First-principles data

Crystal & Symmetry & Functional & Result \\
\hline
Ta2MnS6 & C2/m & r2SCAN+D3(BJ) & unit-cell volume (18 atoms) 345.8 Å³; volume per atom 19.21 Å³ \\
GaB2Al3N6 & P31m & r2SCAN & unit-cell volume 107.1 Å³; number of formula units Z 1 \\